Computed values

1. (20-25) Zr2ZnAl3 surface (space group R-3m): DFT (r2SCAN) surface energy 1.97 J/m2
2. (01-12) Pt3AlO2 surface (space group P-3m1): DFT (r2SCAN) surface energy 1.60 J/m2
3. (010) AgSi2P3 surface (space group Cc): r2SCAN+rVV10 surface energy 0.95 J/m2
4. (11-20) Ag5Al3 surface (space group R3m), t_film = 4.4 Å: HISS (remark: doubtful: it includes the strain energy of another functional's geometry) surface energy 1.02 J/m2
5. (110) Mg2MnGaN4 surface (space group Pmn21), t_film = 8.5 Å: MS1 (remark: doubtful: it includes the strain energy of another functional's geometry) surface energy 1.29 J/m2
6. (10-11) Li2Ni3Zn4 surface (space group P-3m1), spin polarisation off: DFT (r2SCAN) surface energy 1.26 J/m2
7. (100) ScSeS surface (space group P21), t_film = 3.7 Å: DFT-PBEsol (remark: doubtful: differences from other cells or methods may come from unequal k-meshes, smearings or other settings) surface energy 0.56 J/m2
8. (001) NbIr surface (space group P4/mmm), terminated by a half-occupied layer of Ir over Nb: DFT (r2SCAN) surface energy 3.00 J/m2
9. zinc-blende CdTe (space group F-43m), (110) surface, ending in CdTe over CdTe: r2SCAN+rVV10 surface energy 0.37 J/m2
10. Au4InSb3 (space group Cmmm), (111) surface: r2SCAN+rVV10 surface energy 0.77 J/m2
11. (11-20) CdZn4Se2Te3 surface (space group R3m), t_film = 6.3 Å: DFT (r2SCAN) surface energy 0.29 J/m2
12. (11-20) BaZnGa surface (space group P63/mmc), t_film = 6.5 Å: DFT (r2SCAN) surface energy 0.69 J/m2
13. (21-31) STGS surface (space group P321): DFT (r2SCAN) surface energy 1.33 J/m2
14. (10-10) TiAl5 surface (space group P6322): DFT (r2SCAN) surface energy 1.28 J/m2
15. (11-20) ScVO3 surface (space group R-3), t_film = 10.3 Å: hybrid DFT (HSE06) (remark: doubtful: it includes the strain energy of another functional's geometry) surface energy 1.67 J/m2
16. (100) BiFeO4 surface (space group I41md): r2SCAN+U+rVV10 surface energy 1.11 J/m2
17. (10-10) CoPdSb2 surface (space group P-3m1), t_film = 6.8 Å: hybrid DFT (HSE06) (remark: doubtful: it includes the strain energy of another functional's geometry) surface energy 0.99 J/m2
18. (11-22) Zr5AlSn3 surface (space group P63/mcm): DFT (r2SCAN) surface energy 1.59 J/m2
19. (100) Re2Be surface (space group I4/mcm): DFT (r2SCAN) surface energy 4.03 J/m2
20. (11-23) MgPtO3 surface (space group R3c): DFT (r2SCAN) (remark: may be polar) surface energy 2.02 J/m2
21. (101) Tl5Se2I surface (space group I4/mcm), terminated by a half-occupied layer of Tl over Se: r2SCAN+rVV10 surface energy 0.34 J/m2
22. (100) BaPd2As2 surface (space group P4/mmm), terminated by a half-occupied layer of PdAs2 over BaPd: DFT (r2SCAN) surface energy 0.93 J/m2
23. (100) LuFe4Ge2 surface (space group P42/mnm), t_film = 10.5 Å: hybrid DFT (HSE06) (remark: doubtful: it includes the strain energy of another functional's geometry) surface energy 1.80 J/m2
24. ThTc3C (space group Pm-3m), (110) surface: r2SCAN+rVV10 surface energy 2.38 J/m2
25. TiPdP (space group Pnma), (001) surface, 3.6 Å film: SevenNet-l3i5 (machine-learned potential) surface energy 1.32 J/m2
26. (100) Au2Zn2In surface (space group I4/mmm), t_film = 9.2 Å: PET-OMat-S (machine-learned potential) surface energy 0.65 J/m2
27. (101) Tb2BiO2 surface (space group I4/mmm), terminated by a half-occupied layer of Bi over O: DFT (r2SCAN) surface energy 0.88 J/m2
28. (102) PbBi2Te2Se2 surface (space group Pnma): r2SCAN+rVV10 surface energy 0.37 J/m2
29. (10-12) apatite-type Pb3Y2Si3O12 surface: DFT (r2SCAN) (remark: perhaps lowered by a distortion) surface energy 0.82 J/m2
30. (112) Sr8GaAl11O24Se2 surface (space group P-4): DFT (r2SCAN) surface energy 1.31 J/m2
31. (0001) KSc6Zr2N9 surface (space group P-3m1): DFT (r2SCAN) (remark: may be polar) surface energy 2.19 J/m2
32. (10-11) Sc2SiBSe surface (space group P63/mmc): DFT (r2SCAN) surface energy 1.26 J/m2